Calculated properties

(110)-oriented Pb$_{2}$Cs$_{2}$O$_{3}$ surface in Pnma, orthorhombic | r²SCAN (remark: a learned potential puts a cut that couldn't be used 0.05 J/m² lower) | surface semilocal ionisation energy 3.66 eV | surface semilocal electron affinity 0.87 eV
Ag2HgSnSe3S in Cm, (11-2) surface | r2SCAN+rVV10 | surface semilocal ionisation energy 5.47 eV | surface semilocal electron affinity 5.38 eV